Calculations on TlCd2BO3BrCl [R3] with HSE06 hybrid DFT (remark: without LO-TO splitting) yield a top optical phonon of 1262 cm⁻¹. With r2SCAN+SOC, we obtain for mobile electrons in MgCdZn2Se4 [I-42m, tetragonal] a Seebeck coefficient at 900 K (doping 1e+18 per cm³) of -399 μV/K, a Seebeck coefficient at 900 K (doping 1e+19 per cm³) of -210 μV/K and a Seebeck coefficient at 900 K (doping 1e+20 per cm³) of -73 μV/K.